## Ba2Ca2SnTe5 in C2
HSE06 hybrid DFT results
magnetic moment: 0.00 μB per formula unit

## RbHgCl3 in R-3c, no. 167
r2SCAN meta-GGA results
total magnetic moment: 0.00 μB per formula unit

## CoFe in P3m1
r2SCAN+rVV10 results
remark: another spin order may be lower
net moment: 4.45 μB/formula unit

## BaHgGe2O6 in P21/c
r2SCAN meta-GGA results
magnetic moment: 0.00 μB per formula unit

## RbMnFeSe3 in Ama2, no. 40
r2SCAN+rVV10 results
net magnetic moment: 0.00 μB/formula unit

## KBrF2 in R-3m, no. 166
DFT (PBE) results
total magnetic moment per formula unit: 0.00 μB

## Nb2MoC3 in P63/mmc, no. 194
r2SCAN meta-GGA results
net magnetic moment: 0.00 μB per formula unit

## Y2Ge2O7 in P43212
r2SCAN meta-GGA results
magnetic moment: 0.00 μB per formula unit

## CaBeOsO5 in C2/c, no. 15
r2SCAN meta-GGA results
net moment per formula unit: 0.00 μB

## Sr6Fe(CN2)2N3 in P21212
r2SCAN meta-GGA results
magnetic moment: 0.00 μB per formula unit

## Rb2Li2PtSe3 in Immm, no. 71
vdW-DF-cx results
magnetic moment: 0.00 μB/formula unit

## HgCd2O3 in R-3m
HSE06 hybrid DFT results
magnetic moment: 0.00 μB/formula unit